DFT results

Task: estimate the LDA+SOC result for zinc-blende GaP (F-43m).
Answer: unit cell volume (8 atoms) 157.1 Å³ and volume per atom 19.64 Å³

Q: What does MACE-MPA-0 (machine-learned potential) give for SrCaPbSnO6 (Pc)?
A: The unit cell volume (20 atoms) is 280.7 Å³.